DFT results

Task: estimate the r2SCAN result for the (10-10) facet of hexagonal perovskite Ba₅Nb₄O₁₅ (terminated by a half layer of O over Ba₂NbO₂).
Answer: change in distance of the outermost O atoms from the slab midplane on relaxation 0.37 Å

Q: What does r2SCAN give for the (311) surface of NdN (Fm-3m) (ending in half a plane of Nd over N)?
A: The change in distance of the outermost Nd atoms from the slab midplane on relaxation is -0.11 Å.